{"compound": "C12H24B2F8GdNa5O21", "space_group": "R32", "method": "r2SCAN+rVV10", "E above hull [meV per atom]": 116, "E_coh [eV atom⁻¹]": 4.69, "theoretical density [g/cc]": 2.23}
{"compound": "orthorhombic LiNa2I2Br", "space_group": "Cmc2_1", "method": "r2SCAN+rVV10", "E above hull [meV per atom]": 32, "E_coh [eV atom⁻¹]": 2.91, "theoretical density [g/cc]": 3.57, "heat of formation with spin-orbit effects included [eV atom⁻¹]": -1.517}
{"compound": "monoclinic PuPbCs2Se4", "space_group": "P2/m", "method": "r2SCAN+rVV10", "E above hull [meV per atom]": 0.0, "E_coh [eV atom⁻¹]": 3.78, "theoretical density [g/cc]": 6.31, "heat of formation with spin-orbit effects included [eV atom⁻¹]": -1.358}
{"compound": "monoclinic InTlP2S7", "space_group": "C2", "method": "r2SCAN+rVV10", "E above hull [meV per atom]": 2, "E_coh [eV atom⁻¹]": 3.52, "theoretical density [g/cc]": 3.76, "heat of formation with spin-orbit effects included [eV atom⁻¹]": -0.441}